DFT results

- orthorhombic indium niobate (InNbO<sub>4</sub>) in #30, at 600 K: DFT-r2SCAN median mean free path of heat-carrying phonons 16 nm, median speed of heat-carrying phonons 3.0 km/s, median relaxation time of heat-carrying phonons 4.8 ps
- DyPS4 in I4_1/acd, at 600 kelvin: DFT-r2SCAN median mean free path of heat-carrying phonons 27 nm, median speed of heat-carrying phonons 2.4 km/s, median relaxation time of heat-carrying phonons 9.2 ps
- 10H-ZnS in P63mc, at 600 K: DFT-r2SCAN median mean free path of heat-carrying phonons 130 nm, median speed of heat-carrying phonons 2.6 km/s, median relaxation time of heat-carrying phonons 46 ps
- CoTeO3 in Pnma, at 300 K: r2SCAN+U median mean free path of heat-carrying phonons 18 nm, median speed of heat-carrying phonons 2.6 km/s, median relaxation time of heat-carrying phonons 5.8 ps